First-principles data

Within r2SCAN+rVV10, non-crystalline Si–C–N (17 at.% Si, 61 at.% C and 22 at.% N, ρ = 3.055 g/cm³) (remark: a learned potential made the glass) is found to have a Young's modulus E of 374.736 GPa, a mean coordination number of 3.430, an average nearest-neighbor bond length of 1.593 angstrom, a formation energy per atom (E_form) of 0.102 eV/atom and a pressure P of 8.417 GPa.
Sn3Te2Se (Pnma) was studied in r2SCAN+rVV10, where its elastic modulus equals 40 GPa.
amorphous C63Si37 at 2.143 g/cm³ was studied in r2SCAN+rVV10 (remark: a learned potential made the glass), where its Young's modulus E equals 156.929 GPa, its mean coordination number equals 3.473, its average nearest-neighbor bond length equals 1.827 angstrom, its formation energy per atom (E_form) equals 0.519 eV/atom and its pressure P equals -4.782 GPa.
non-crystalline B-H-N (30 at.% H and 26 at.% N, balance B, ρ = 2.040 g/cm³) was studied in r2SCAN+rVV10 (remark: a learned potential made the glass), where its Young's modulus E equals 161.906 GPa, its mean coordination number equals 3.958, its average nearest-neighbor bond length equals 1.582 angstrom, its formation energy per atom (E_form) equals -0.480 eV/atom and its pressure P equals 6.125 GPa.